DFT results

HSE06 predicts that ScInZr4N6 (space group C2/m) has a formation enthalpy of -1.49 eV atom⁻¹. r²SCAN gives NiPtGe (space group P4/nmm) a formation enthalpy of -0.37 eV atom⁻¹. r²SCAN predicts that CuBiS2 (space group R-3m) has a formation enthalpy of -0.23 eV atom⁻¹. As measured, CuBiS2 (Pnma) has a formation enthalpy of -138.2 kJ/mol (298 K, EMF). r²SCAN gives Gd4NCl5 (space group C2/m) a formation enthalpy of -2.13 eV atom⁻¹. r2SCAN+rVV10 predicts that Ga2CrTe4 (space group P-3m1) has a formation enthalpy of -0.38 eV atom⁻¹. r²SCAN gives MgBeAl4Si2N8 (space group P1) a formation enthalpy of -1.47 eV atom⁻¹. r²SCAN predicts that SrRhF6 (space group P-1) has a formation enthalpy of -2.72 eV atom⁻¹. r²SCAN predicts that RhAu5Zn6 (space group Immm) has a formation enthalpy of -0.26 eV atom⁻¹. r²SCAN predicts that lutetium scandium oxide (space group P6_3/mmc) has a formation enthalpy of -3.84 eV atom⁻¹. r2SCAN+rVV10 gives 2H β-gallium monoselenide a formation enthalpy of -0.68 eV atom⁻¹. In the lab, GaSe (phase not stated) shows a formation enthalpy of -35 kcal/mol (298 K, combustion calorimetry). HSE06 gives K2NiF4-type K2CoF4 (space group I4/mmm) a formation enthalpy of -2.75 eV atom⁻¹. r2SCAN+U predicts that Y2MnFeO6 (space group P2_1/c) has a formation enthalpy of -2.94 eV atom⁻¹.